With DFT (r2SCAN), we obtain for Y3Cu2Al7 [R-3m] an Y 4d partial density of states at the Fermi level per eV per Y atom of 0.85, a Cu 3d partial density of states at the Fermi level per eV per Cu atom of 0.067 and an Al 3p partial density of states at the Fermi level per eV per Al atom of 0.23.
Calculations on Pt$_{3}$Cu$_{7}$ [Cm, no. 8] with hybrid DFT (HSE06) (remark: doubtful: it includes the strain energy of another functional's geometry) yield a ΔE$_{f}$ of -0.11 eV/atom.
Calculations on the Mo(111)/ML antimonene contact with r²SCAN+rVV10 with HSE06 band edges (remark: the sheet didn't stay whole; this method failed a lab check: a barrier's change between two contacts, against spectra) yield a φ$_{Bn}$ of 0.934 eV and a φ$_{Bp}$ of 0.536 eV.
With DFT (r2SCAN), we obtain for Sr2Au3GaSn4 [P-4m2] an unscreened Drude plasma frequency ħω_p of 4.48 eV, a lowest principal unscreened plasma frequency of 2.94 eV, a lowest plasmon energy of 12.01 eV, a negative of the ratio of the real to the imaginary part of the permittivity at 633 nm of 0.05, a total solar absorptance of an opaque surface of 40 % and a VLT (10 nm film) of 27 %.